- Ru4CoAl3 in No. 123: PBEsol+DMFT (remark: not the ground state) calculated electronic band gap 0.0 eV
- SrLa4Se5 in No. 12: HSE06 calculated electronic band gap 0.0 eV
- Bi24OsAs7S48 in No. 1: HSE06 calculated electronic band gap 1.2 eV
- CaNiSbO(PO4)2 in No. 62: HSE06 calculated electronic band gap 0.6 eV
- In2GaAlP4 in Pm: DD-PBE0 calculated electronic band gap 1.6 eV; vs expt.: Al0.25Ga0.25In0.5P (alloy, F-43m): band gap = 2.25 eV (disordered alloy, at direct-indirect crossover composition)
- CaAgCuSi2 in I-4m2: r2SCAN calculated electronic band gap 0.0 eV
- K3Ir2H9 in No. 194: r2SCAN calculated electronic band gap 2.6 eV
- CaAgPO4 in I-4: PBE0 calculated electronic band gap 4.8 eV
- Ga3AlBAs5 in No. 160: HSE06 calculated electronic band gap 0.7 eV
- ordered In0.5Ga0.125Al0.375Sb in No. 119: LDA calculated electronic band gap 0.0 eV
- Sr2HfNbSe6 in No. 123: HSE12s calculated electronic band gap 0.0 eV
- Pt4AgTiCu4 in No. 47, at 20 GPa: HSE06 calculated electronic band gap 0.0 eV
- HgGa2O4 in No. 227: HSE06 calculated electronic band gap 2.2 eV
- TlCaInCl6 in No. 163: HSE06 calculated electronic band gap 4.2 eV
- potassium trifluoroberyllate in No. 19: HSE06 calculated electronic band gap 9.4 eV
- (110) Y2PtIn surface in No. 123, 5.0 Å film: HISS calculated electronic band gap 0.0 eV